DFT results

| formula | symmetry | theory | E_latt from CCSD(T) [kJ mol⁻¹] |
|---|---|---|---|
| white phosphorus | P-1, #2 | CCSD(T) on pairs of molecules (with Hartree-Fock, MP2 and D4 for the rest) | 67.3 |